First-principles data

According to rVV10, V2TiS5Te [P3m1] has a heat of formation of -0.9 eV per atom.

According to r2SCAN, Al3RhSi2Zr3 [P-62m] has a heat of formation of -0.8 eV per atom.

According to MACE-MPA-0 (machine-learned potential), Au2NbZn [Fm-3m] has a heat of formation of 0.0 eV per atom.

According to r2SCAN, La3Ag3Au2 [P-62m] has a heat of formation of -0.5 eV per atom.

According to PBEsol, Al2Ga2S5Se [C2] has a heat of formation of -0.8 eV per atom.

According to r2SCAN, Ca3Mg4Pd4 [Immm] has a heat of formation of -0.6 eV per atom.

According to r²SCAN+U, Cu3Mo2O9 [Pnma] has a heat of formation of -1.4 eV per atom.

According to r2SCAN, As3Pb [C2/m] has a heat of formation of 0.0 eV per atom.

At the r²SCAN+rVV10 level, Ag3S4Zr [P-43m] shows a heat of formation of -0.5 eV per atom.

According to r²SCAN+U, NpO9Rb2Si3 [P63/m] has a heat of formation of -3.1 eV per atom.

According to r²SCAN+U, Fe2MnO12P3 [C2/c] has a heat of formation of -2.2 eV per atom.

At the vdW-DF3-opt1 level, Bi3SbSe2Te4 [R3m] (remark: doubtful: it includes the strain energy of another functional's geometry) shows a heat of formation of -0.2 eV per atom.